DFT results

[HSE06+D3(BJ)] SnPd2Te3Se3 (P3m1): density of states within about 0.2 eV of the Fermi level = 0.378 states/eV per atom
[r2SCAN] Sr2Pd3ZnSi4 (P-4m2, no. 115), As atom occupying a Si lattice site (site 2 of 3), 25% As: density of states within about 0.4 eV of the Fermi level = 0.398 states/eV per atom
[r2SCAN+rVV10] Ca6SbSe4 (Cmcm): energy of formation = -1.94 eV/atom
[PBEsol] Au4Sc (I4/m, no. 87): calculated band gap = 0.00 eV
[r2SCAN] ZrNiAl2 (Pnma, no. 62): permittivity at 633 nm (ε1) = -2.1, permittivity at 633 nm (ε2) = 20
[PBEsol+DMFT at 600 K with J = 0.1 eV and a fixed double counting, paramagnetic] Ga2TiS4 (P-3m1, no. 164), j: 0.1, double counting: fixed, bands: pbesol, kelvin: 600: paramagnet's gap by DMFT = 0.0 eV, mass enhancement by DMFT = 1.48, electronic heat capacity coefficient γ by DMFT, per formula unit = 9.7 mJ/(mol K²), paramagnet's largest lasting local moment along one axis by DMFT = 0.36 μB, largest instantaneous local moment along one axis by DMFT = 1.49 μB
[r2SCAN+rVV10] vacancy-ordered double perovskite Cs2PtBr6 (Fm-3m): shear modulus = 8.9 GPa, Young's modulus = 22.5 GPa, Poisson ratio = 0.26, density = 5.26 g/cm³, hydrostatic bulk modulus = 15.6 GPa, universal anisotropy index = 0.50
[PET-OMat-S (machine-learned potential)] Si6Sn5 (C2/c, no. 15): energy of formation = 0.33 eV/atom
[PBEsol] BaAsSi (P-6m2): volume = 26.5 Å³/atom
[PBEsol] In3Al3GaSbAs6 (Cm, no. 8): bulk modulus = 61 GPa
[r2SCAN+rVV10] Sr(ClO2)2 (strontium chlorite) (Ccce, no. 68): electron mass within layers = 0.64 m_e, electron density of states mass = 0.73 m_e, effective density of conduction states at 300 K = 1.6e+19 per cm³, distance to the next conduction band = 0.99 eV, hole mass = 3.0 m_e, hole mass within layers = 3.2 m_e
[r2SCAN] NiRh4 (I4/m, no. 87): volume = 13.2 Å³/atom